With vdW-DF-cx, we obtain for RuNiCu (P4mm, #99) an electronic density of states near the Fermi level (within about 0.2 eV) of 1.232 states/eV per atom, an electron spin polarization in an energy window around E<sub>F</sub> of -5.02 % and a maximum site-projected spin moment of 0.303 Bohr magnetons. Calculations on SrPtSn<sub>2</sub>Ge (I4mm, #107) with HISS yield an electronic density of states near the Fermi level (within about 0.2 eV) of 0.205 states/eV per atom, an isotropic shear modulus μ (Hill approximation) of 39.08 GPa, an aggregate Young's modulus Y (VRH) of 100.6 GPa, an elastic stiffness c11 of 134.0 GPa, an elastic stiffness c12 of 38.07 GPa and an elastic stiffness c13 of 58.60 GPa. With GGA-PBEsol, we obtain for LiMgPtSn (F-43m, #216) an electronic density of states near the Fermi level (within about 0.2 eV) of 0.270 states/eV per atom, an average band velocity magnitude at E<sub>F</sub> of 9.734 10⁵ m/s, a ħω_p (directional average) of 6.545 eV and an orientationally averaged ρλ figure of merit of 11.69 10⁻¹⁶ Ω m². Calculations on ZnGa<sub>2</sub> (Fm-3m, #225) with HSE06 hybrid DFT (remark: doubtful) yield an electronic density of states near the Fermi level (within about 0.2 eV) of 0.299 states/eV per atom and an average band velocity magnitude at E<sub>F</sub> of 14.99 10⁵ m/s.